DFT results

With r2SCAN+U and HSE06, we obtain for doubly ordered perovskite NaYNiWO₆ (remark: signs depend on the cell's orientation) a piezoelectric strain coefficient (d14) of 0.7 pC/N, a piezoelectric strain coefficient (d16) of 2.8 pC/N, a piezoelectric strain coefficient (d21) of 1.5 pC/N, a piezoelectric strain coefficient (d22) of 0.9 pC/N, a piezoelectric strain coefficient (d23) of 0.7 pC/N and a piezoelectric strain coefficient (d25) of -2.6 pC/N. Calculations on Mn₅O₈ in C2/m, No. 12 with r2SCAN+U yield a shear modulus of 60 GPa and a Young's modulus of 161 GPa. With r2SCAN+U, we obtain for CuMg₂WO₆ in P1, No. 1 an energy above hull of 87 meV/atom and a density of 5.94 g/cm³. Calculations on Mn₂P in I4/mcm, No. 140 ([001], [110] shear strain component = +1.2%) with r²SCAN yield a lowest optical phonon at the zone centre (negative if imaginary) of 172.4 cm⁻¹. With r²SCAN, we obtain for LaHfPd2 in R-3m a quadrupole coupling size (Hf) of 3494 MHz, a highest NQR line (Hf) of 749 MHz, a field gradient Vzz (Pd) of 3.29 ×10²¹ V/m², a field gradient's asymmetry (Pd) of 0.00, a quadrupole coupling size (Pd) of 52.5 MHz and a highest NQR line (Pd) of 15.8 MHz. Calculations on ordered Mg₁.₅Zn₁.₅In₄ in Immm, No. 71 with r²SCAN yield a unscreened plasma energy of free electrons of 7.18 eV, a least unscreened plasma energy over polarisations of 6.42 eV, a lowest plasmon of 11.28 eV, a plasmonic quality −ε1/ε2 at 633 nm of 1.4, a sunlight absorbed by an opaque piece of 15 % and a daylight through a 10 nm film of 14 %. With r²SCAN, we obtain for C4H8ClLiO2 in P212121 a powder d of 0.02 pm/V, a largest d with pump and harmonic polarised alike of 0.03 pm/V and a Miller ratio of 0.009 pm/V. Calculations on C₁₂H₁₆N₂O₃ in P1̄, No. 2 with r2SCAN+rVV10 yield a distance to the next valence band of 0.03 eV. Measurements on FeGaO3 (Pna21) find a density of 5.53 g/cm³ (orthorhombic, single crystal, X-ray density, Ga(2-x)Fe(x)O3 with x near 1, X-ray diffraction). With r2SCAN+U, we obtain for orthorhombic FeGaO₃ a density of 5.51 g/cm³ and an energy above competing phases of 10 meV/atom. With r²SCAN, we obtain for Cs₃Ga₂F₉ in P6₃/mmc, No. 194 a percent change of axes for 1 percent of volume (a) of 0.25 and a percent change of axes for 1 percent of volume (c) of 0.50. With r2SCAN with HSE06 band edges, we obtain for Be on Sn's site in chalcopyrite BeSnAs2 in I-42d (remark: further charges may be stable) a transition level above valence band (0/-1) of 0.03 eV, a transition level below conduction band (0/-1) of 1.31 eV, a transition level above valence band (-1/-2) of 0.12 eV and a transition level below conduction band (-1/-2) of 1.21 eV. Calculations on a R3̄m BaSiF₆(112̄0)/R3̄m TlErS₂(0001) stack with r2SCAN+rVV10 yield a work of separation of 0.17 J/m², a shortest distance across of 3.04 Å and an interface dipole of 0.01 eV.